Computed values

DFT-r2SCAN predicts that Mg4Ag5Zn intermetallic (No. 123) (remark: metallic, and in good metals electrons carry most of the heat) has a Pugh's ratio B/G of 2.45, a speed of longitudinal sound waves of 4.20 km/s, a transverse speed of sound of 2.16 km/s, a v_m of 2.41 km/s, a characteristic Debye temperature Θ of 277 K and a κ_ph,min of 0.70 W m⁻¹ K⁻¹.
DFT-r2SCAN predicts that Zr4ZnGa3 (Pmm2) (remark: metallic, and in good metals electrons carry most of the heat) has a Pugh's ratio B/G of 1.73, a speed of longitudinal sound waves of 5.54 km/s, a transverse speed of sound of 3.17 km/s, a v_m of 3.52 km/s, a characteristic Debye temperature Θ of 391 K and a κ_ph,min of 0.92 W m⁻¹ K⁻¹.